First-principles data

monoclinic TlSnF7 in P2_1/c, monoclinic by DFT (r2SCAN) → m*_DOS (electrons) 0.42 m₀, 300 K effective density of conduction-band states NC 6.8e+18 cm^-3, energy of the next conduction band above the lowest one 1.19 eV, valence-band density-of-states effective mass 30 m₀, hole effective density of states (Nv) at 300 K 4e+21 cm^-3, energy separation ΔE to the next valence band 0.00 eV
tetragonal Tm10S19 in P4_2/n, tetragonal by DFT (r2SCAN) → m*_DOS (electrons) 0.40 m₀, 300 K effective density of conduction-band states NC 6.4e+18 cm^-3, energy of the next conduction band above the lowest one 0.33 eV, mh 1.3 m₀, valence-band density-of-states effective mass 4.4 m₀, hole effective density of states (Nv) at 300 K 2.3e+20 cm^-3
rhombohedral Fr3(B12H12)Br in R-3m, rhombohedral by DFT (r2SCAN) → m*_DOS (electrons) 0.40 m₀, 300 K effective density of conduction-band states NC 6.2e+18 cm^-3, energy of the next conduction band above the lowest one 0.75 eV, mh 2.0 m₀, valence-band density-of-states effective mass 13 m₀, hole effective density of states (Nv) at 300 K 1.2e+21 cm^-3
hexagonal PrP3O9·3H2O in P-6, hexagonal by DFT (r2SCAN) → m*_DOS (electrons) 0.53 m₀, 300 K effective density of conduction-band states NC 9.7e+18 cm^-3, energy of the next conduction band above the lowest one 1.26 eV, mh 15 m₀, valence-band density-of-states effective mass 21 m₀, hole effective density of states (Nv) at 300 K 2.5e+21 cm^-3
Zn3AsI3 in Pm by r2SCAN+rVV10 → m*_DOS (electrons) 0.18 m₀, 300 K effective density of conduction-band states NC 1.9e+18 cm^-3, energy of the next conduction band above the lowest one 0.51 eV, mh 0.47 m₀, valence-band density-of-states effective mass 0.87 m₀, hole effective density of states (Nv) at 300 K 2e+19 cm^-3
BaPdF4 in I4/mcm by DFT (r2SCAN) → m*_DOS (electrons) 3.4 m₀, 300 K effective density of conduction-band states NC 1.6e+20 cm^-3, energy of the next conduction band above the lowest one 0.24 eV, mh 13 m₀, valence-band density-of-states effective mass 16 m₀, hole effective density of states (Nv) at 300 K 1.7e+21 cm^-3
triclinic BaNiScS3 in P-1, triclinic by DFT (r2SCAN) → m*_DOS (electrons) 7.4 m₀, 300 K effective density of conduction-band states NC 5.1e+20 cm^-3, energy separation to the next conduction band of the same spin 0.00 eV, mh 1.9 m₀, valence-band density-of-states effective mass 2.7 m₀, hole effective density of states (Nv) at 300 K 1.1e+20 cm^-3
trigonal KMnNpCl6 in P-31c, trigonal by r2SCAN+U+rVV10 → m*_DOS (electrons) 20 m₀, 300 K effective density of conduction-band states NC 2.2e+21 cm^-3, energy separation to the next conduction band of the same spin 0.06 eV, valence-band density-of-states effective mass 18 m₀, hole effective density of states (Nv) at 300 K 2e+21 cm^-3, energy offset ΔE to the next same-spin valence band 0.12 eV
C6H12O4S in P21 by r2SCAN+rVV10 → m*_DOS (electrons) 1.7 m₀, 300 K effective density of conduction-band states NC 5.5e+19 cm^-3, energy of the next conduction band above the lowest one 0.61 eV, mh 5.6 m₀, valence-band density-of-states effective mass 5.9 m₀, hole effective density of states (Nv) at 300 K 3.6e+20 cm^-3
monoclinic Rb2CeSc2S6 in C2/m, monoclinic by r2SCAN+rVV10 → m*_DOS (electrons) 35 m₀, 300 K effective density of conduction-band states NC 5.2e+21 cm^-3, energy of the next conduction band above the lowest one 0.15 eV, mh 1.3 m₀, valence-band density-of-states effective mass 2.7 m₀, hole effective density of states (Nv) at 300 K 1.1e+20 cm^-3
Ba3Ca4Sn4 in Immm by DFT (r2SCAN) → m*_DOS (electrons) 0.57 m₀, 300 K effective density of conduction-band states NC 1.1e+19 cm^-3, energy of the next conduction band above the lowest one 0.56 eV, mh 0.83 m₀, valence-band density-of-states effective mass 1.9 m₀, hole effective density of states (Nv) at 300 K 6.8e+19 cm^-3
AgTeO3 in P21/m by DFT (r2SCAN) → m*_DOS (electrons) 2.3 m₀, 300 K effective density of conduction-band states NC 9e+19 cm^-3, energy of the next conduction band above the lowest one 0.89 eV, mh 3.8 m₀, valence-band density-of-states effective mass 5.3 m₀, hole effective density of states (Nv) at 300 K 3e+20 cm^-3
trigonal W2MoTe4Se2 in P3m1, trigonal by r2SCAN+rVV10 → m*_DOS (electrons) 1.4 m₀, 300 K effective density of conduction-band states NC 4.4e+19 cm^-3, energy of the next conduction band above the lowest one 1.14 eV, mh 0.77 m₀, valence-band density-of-states effective mass 1.4 m₀, hole effective density of states (Nv) at 300 K 4.2e+19 cm^-3
trigonal CdMn2Br6 in P-31m, trigonal by r2SCAN+U+rVV10 → m*_DOS (electrons) 0.42 m₀, 300 K effective density of conduction-band states NC 6.9e+18 cm^-3, energy separation to the next conduction band of the same spin 0.47 eV, mh 3.5 m₀, valence-band density-of-states effective mass 7.2 m₀, hole effective density of states (Nv) at 300 K 4.8e+20 cm^-3
orthorhombic CsYBeTe3 in Cmcm, orthorhombic by r2SCAN+rVV10 → m*_DOS (electrons) 0.73 m₀, 300 K effective density of conduction-band states NC 1.6e+19 cm^-3, energy of the next conduction band above the lowest one 0.25 eV, mh 0.46 m₀, valence-band density-of-states effective mass 0.83 m₀, hole effective density of states (Nv) at 300 K 1.9e+19 cm^-3
CsRb2CdCl5 in I4/mcm by r2SCAN+rVV10 → m*_DOS (electrons) 0.55 m₀, 300 K effective density of conduction-band states NC 1e+19 cm^-3, energy of the next conduction band above the lowest one 0.95 eV, mh 6.6 m₀, valence-band density-of-states effective mass 7.8 m₀, hole effective density of states (Nv) at 300 K 5.4e+20 cm^-3
orthorhombic RbNa2H3 in Immm, orthorhombic by DFT (r2SCAN) → m*_DOS (electrons) 1.5 m₀, 300 K effective density of conduction-band states NC 4.5e+19 cm^-3, energy of the next conduction band above the lowest one 1.73 eV, mh 2.0 m₀, valence-band density-of-states effective mass 2.7 m₀, hole effective density of states (Nv) at 300 K 1.1e+20 cm^-3
rhombohedral Cs4HgSb2 in R-3m, rhombohedral by r2SCAN+rVV10 → m*_DOS (electrons) 0.30 m₀, 300 K effective density of conduction-band states NC 4.2e+18 cm^-3, energy of the next conduction band above the lowest one 0.71 eV, mh 1.5 m₀, valence-band density-of-states effective mass 2.9 m₀, hole effective density of states (Nv) at 300 K 1.3e+20 cm^-3
triclinic Li8OsO6 in P-1, triclinic by DFT (r2SCAN) → m*_DOS (electrons) 16 m₀, 300 K effective density of conduction-band states NC 1.6e+21 cm^-3, energy separation to the next conduction band of the same spin 0.07 eV, mh 14 m₀, valence-band density-of-states effective mass 13 m₀, hole effective density of states (Nv) at 300 K 1.2e+21 cm^-3
tetragonal Rb2AuF5 in P4/mmm, tetragonal by DFT (r2SCAN) → m*_DOS (electrons) 5.1 m₀, 300 K effective density of conduction-band states NC 2.9e+20 cm^-3, energy of the next conduction band above the lowest one 4.30 eV, mh 1.1 m₀, valence-band density-of-states effective mass 5.1 m₀, hole effective density of states (Nv) at 300 K 2.9e+20 cm^-3
trigonal CsYMnI6 in P312, trigonal by r2SCAN+U+rVV10 → m*_DOS (electrons) 1.0 m₀, 300 K effective density of conduction-band states NC 2.5e+19 cm^-3, energy separation to the next conduction band of the same spin 0.42 eV, absolute energy difference between the majority- and minority-spin conduction band edges 0.14 eV, mh 3.9 m₀, valence-band density-of-states effective mass 4.6 m₀
orthorhombic Cs3FeSe3 in Cmce, orthorhombic by r2SCAN+rVV10 → m*_DOS (electrons) 12 m₀, 300 K effective density of conduction-band states NC 1e+21 cm^-3, energy separation to the next conduction band of the same spin 0.00 eV, mh 6.1 m₀, valence-band density-of-states effective mass 4.8 m₀, hole effective density of states (Nv) at 300 K 2.7e+20 cm^-3
monoclinic Sr2H3B5O11 in C2, monoclinic by DFT (r2SCAN) → m*_DOS (electrons) 0.57 m₀, 300 K effective density of conduction-band states NC 1.1e+19 cm^-3, energy of the next conduction band above the lowest one 1.42 eV, mh 6.7 m₀, valence-band density-of-states effective mass 8.7 m₀, hole effective density of states (Nv) at 300 K 6.4e+20 cm^-3
tetragonal NaCeSe4 in P4/nbm, tetragonal by r2SCAN+rVV10 → m*_DOS (electrons) 3.7 m₀, 300 K effective density of conduction-band states NC 1.8e+20 cm^-3, energy separation to the next conduction band of the same spin 0.00 eV, absolute energy difference between the majority- and minority-spin conduction band edges 0.13 eV, mh 4.0 m₀, valence-band density-of-states effective mass 3.6 m₀
monoclinic SrSn5Te6 in C2/m, monoclinic by r2SCAN+rVV10 → m*_DOS (electrons) 0.21 m₀, 300 K effective density of conduction-band states NC 2.5e+18 cm^-3, energy of the next conduction band above the lowest one 0.17 eV, mh 0.12 m₀, valence-band density-of-states effective mass 0.12 m₀, hole effective density of states (Nv) at 300 K 1.1e+18 cm^-3
(I2)(AsF6) in C2/m by r2SCAN+rVV10 → m*_DOS (electrons) 18 m₀, 300 K effective density of conduction-band states NC 1.9e+21 cm^-3, energy of the next conduction band above the lowest one 1.22 eV, mh 1.9 m₀, valence-band density-of-states effective mass 1.9 m₀, hole effective density of states (Nv) at 300 K 6.7e+19 cm^-3
monoclinic K5IO6 in C2/m, monoclinic by DFT (r2SCAN) → m*_DOS (electrons) 0.53 m₀, 300 K effective density of conduction-band states NC 9.7e+18 cm^-3, energy of the next conduction band above the lowest one 3.36 eV, mh 12 m₀, valence-band density-of-states effective mass 19 m₀, hole effective density of states (Nv) at 300 K 2.1e+21 cm^-3
KCaFeBr5 in C2/c by r2SCAN+U+rVV10 → m*_DOS (electrons) 17 m₀, 300 K effective density of conduction-band states NC 1.8e+21 cm^-3, energy separation to the next conduction band of the same spin 0.00 eV, mh 28 m₀, valence-band density-of-states effective mass 12 m₀, hole effective density of states (Nv) at 300 K 1e+21 cm^-3
orthorhombic TlY2PuO8 in Cmmm, orthorhombic by DFT (r2SCAN) → m*_DOS (electrons) 17 m₀, 300 K effective density of conduction-band states NC 1.8e+21 cm^-3, energy separation to the next conduction band of the same spin 0.02 eV, mh 1.5 m₀, valence-band density-of-states effective mass 1.5 m₀, hole effective density of states (Nv) at 300 K 4.6e+19 cm^-3
trigonal NaPd2S3 in P-3m1, trigonal by DFT (r2SCAN) → m*_DOS (electrons) 3.1 m₀, 300 K effective density of conduction-band states NC 1.3e+20 cm^-3, energy of the next conduction band above the lowest one 0.75 eV, mh 2.6 m₀, valence-band density-of-states effective mass 11 m₀, hole effective density of states (Nv) at 300 K 9.3e+20 cm^-3
monoclinic Rb3UCl7 in Cm, monoclinic by r2SCAN+U → m*_DOS (electrons) 17 m₀, 300 K effective density of conduction-band states NC 1.7e+21 cm^-3, energy separation to the next conduction band of the same spin 0.18 eV, absolute energy difference between the majority- and minority-spin conduction band edges 1.04 eV, mh 49 m₀, valence-band density-of-states effective mass 12 m₀
Nd4Cu2O7 in C2/m by DFT (r2SCAN) → m*_DOS (electrons) 0.50 m₀, 300 K effective density of conduction-band states NC 8.7e+18 cm^-3, energy of the next conduction band above the lowest one 1.04 eV, mh 3.2 m₀, valence-band density-of-states effective mass 6.6 m₀, hole effective density of states (Nv) at 300 K 4.2e+20 cm^-3